Computed values

r²SCAN+rVV10 predicts that Y<sub>3</sub>Bi<sub>2</sub>S (P-3m1, no. 164) has a mean atoms-in-molecules (AIM) basin volume for Y of 16.8 Å³, a mean atoms-in-molecules (AIM) basin volume for Bi of 42.2 Å³ and a mean atoms-in-molecules (AIM) basin volume for S of 30.0 Å³.

DFT (r2SCAN) gives a Mg<sub>3</sub>HgS<sub>4</sub>(100) slab (P-43m, no. 215) (terminated by Mg (out of MgHg), with 2 S beneath, from the bulk band edges) a surface electron affinity χ of 3.23 eV.

r²SCAN+rVV10 shifted to the HSE06 gap predicts that Cu<sub>2</sub>AuF<sub>8</sub> (C2/m, no. 12) has a static index of refraction (electronic only) of 2.81, a high-frequency dielectric constant of 7.92, a n(589 nm) of 1.86, a static electronic birefringence of 2.300, a Δn at 589 nm of 0.472 and a direct absorption edge (α = 1 μm⁻¹) of 0.69 eV.

DFT (r2SCAN) predicts that a dilute Al solute in YB6 (Pm-3m) (remark: it replaces Y) has an E<sub>sol</sub> at the solubility limit of 2.29 eV, a ΔV of 4.4 Å³ per solute atom and a vacancy–solute binding energy at the most strongly binding neighbor site of 0.06 eV.

MACE-MPA-0+D3(BJ) (machine-learned potential) gives KLaTi2O6 (Imm2) a minimum optical phonon frequency ω<sub>min</sub> at the Γ point (imaginary modes negative) of -68.93 cm^-1.

DFT (PBEsol) gives Cu<sub>3</sub>AsS<sub>4</sub> (P-43m, no. 215) (+2.4% biaxial strain in the (001) plane) a minimum optical phonon frequency ω<sub>min</sub> at the Γ point (imaginary modes negative) of 80.62 cm^-1.

r²SCAN+rVV10 with HSE06 band edges predicts that I-42d CuAlS2(101) on Pnma YScO3(001) has an E<sub>v</sub>(CuAlS<sub>2</sub>) - E<sub>v</sub>(YScO<sub>3</sub>) of 2.62 eV and an E<sub>c</sub>(CuAlS<sub>2</sub>) - E<sub>c</sub>(YScO<sub>3</sub>) of -0.55 eV.

DFT (r2SCAN) gives Ti<sub>4</sub>C<sub>3</sub> (Cmmm, no. 65) a calculated band-gap energy of 0.00 eV.

r²SCAN+rVV10 with HSE06 band edges gives a vacancy on the Ba sublattice (VBa) in Ba<sub>2</sub>GaGeN (P2<sub>1</sub>/m, no. 11) (site 2e at 0.19 0.25 0.38) an E(0/−) - E<sub>VBM</sub> of 0.01 eV, an E<sub>CBM</sub> - E(0/−) of 0.38 eV, an E(−/2−) - E<sub>VBM</sub> of 0.02 eV and an E<sub>CBM</sub> - E(−/2−) of 0.36 eV.

HSE06 + SOC predicts that electrons in the conduction band of NH<sub>4</sub>VO<sub>2</sub>(SO<sub>4</sub>)·3H<sub>2</sub>O (P2<sub>1</sub>, no. 4) (remark: The electrons are so heavy that they may hop rather than move in bands, which the calculation assumes) has a thermopower at 300 K for a doping level of 1e+18 cm⁻³ of -747 μV K⁻¹, a thermopower at 300 K for a doping level of 1e+19 cm⁻³ of -548 μV K⁻¹, a thermopower at 300 K for a doping level of 1e+20 cm⁻³ of -350 μV K⁻¹ and a thermopower at 300 K for a doping level of 1e+21 cm⁻³ of -155 μV K⁻¹.

AMSET (on r²SCAN's bands) gives MgHgTe<sub>2</sub> (I-42d, no. 122) (light: sun, lifetime: 1, gap: HSE06, bands: semilocal) an electron mobility in the cell of 231.5 cm²/Vs and a hole mobility μ<sub>p</sub> in the solar cell of 22.4 cm²/Vs.

hybrid DFT (HSE06) predicts that Ca<sub>2</sub>AgSbO<sub>6</sub> (P2<sub>1</sub>/m, no. 11) has a high-frequency dielectric constant of 5.36, a refraction index of 2.32, a refractive index anisotropy (Δn) of 0.643, a reflectivity below the band gap of 0.158 and a clamped-ion polarisability of 18.1 Å³ per formula unit.

r²SCAN+rVV10 predicts that a TaC(100) [Fm-3m]/HfZrO<sub>4</sub>(001) [P-1] [baddeleyite (001)] junction, lattice match 2 (remark: this method failed a lab check: work of separation) has a work of separation of 1.93 J m-2.

DFT (r2SCAN) gives Hg<sub>2</sub>Zn<sub>3</sub>S<sub>3</sub>Te<sub>2</sub> (Cm, no. 8) (remark: doubtful) a reciprocal of the direction-averaged inverse hole effective mass of 0.468 m_0.

DFT (r2SCAN) predicts that MoPt<sub>4</sub> (I4/m, no. 87) has a C<sub>11</sub> of 422 GPa, a C<sub>12</sub> of 203 GPa, a C<sub>13</sub> of 227 GPa, a C<sub>33</sub> of 411 GPa, a C<sub>44</sub> of 148 GPa and a C<sub>66</sub> of 110 GPa.

DFT (r2SCAN) predicts that Sr<sub>2</sub>MgGa<sub>3</sub>Al<sub>4</sub> (P-4m2, no. 115) has a DOS(E<sub>F</sub>) of 0.21 per eV per atom.

DFT (r2SCAN) predicts that Li<sub>4</sub>HoSc<sub>3</sub>Se<sub>8</sub> (R-3m, no. 166) has a m*<sub>DOS</sub> (electrons) of 1.3 m_0, an effective density of states in the conduction band at 300 K of 3.6e+19 cm^-3, an energy separation to the next conduction band of 0.00 eV, an effective hole mass of 0.67 m_0, a hole DOS effective mass of 1.7 m_0 and an effective valence band density of states (300 K) of 5.7e+19 cm^-3.

DFT (r2SCAN) predicts that Ta<sub>7</sub>W (Cmmm, no. 65) (-2% uniaxial strain along [100]) has a near-Fermi-level density of states (DOS, window half-width ≈ 0.2 eV) of 1.134 states/eV per atom, a strain energy of 3.480 meV atom⁻¹ and a uniaxial stress (+ tensile, − compressive) of -3.650 GPa.

DFT (PBEsol) predicts that AuCu5Al2 (I4/mmm) has an electron-phonon resistivity at 300 K of 5.5 uOhm cm.

DFT (r2SCAN) gives a MgPd<sub>4</sub>Au<sub>4</sub>(110) slab (I4/mmm, no. 139) a work function of 5.05 eV.

DFT (r2SCAN) gives Ti<sub>5</sub>Zn<sub>2</sub>Sn (I4/mmm, no. 139) a CIELAB lightness L* of 77, a CIE 1976 a* coordinate of -1, a b* of 3 and a C*<sub>ab</sub> of 3.

DFT (r2SCAN) predicts that La<sub>8</sub>Ga<sub>2</sub>Al (C2/m, no. 12) has a magnitude of C<sub>Q</sub>(Al) of 6.00 MHz and a highest Al NQR frequency of 1.79 MHz.

DFT (r2SCAN) gives Ba2GeO4 (Pnma) (at 300 K) a cubic force at classical thermal amplitudes (% of harmonic) of 18, a percent 4-phonon contribution to τ⁻¹ of heat-carrying phonons of 8 and a tunnelling contribution as a percentage of thermal conductivity of 17.

r²SCAN+U+rVV10 gives MnIrBr6 (P-31m, #162) a CIELAB lightness L* of 46, a CIE 1976 a* coordinate of -5, a b* of -7 and a C*<sub>ab</sub> of 9.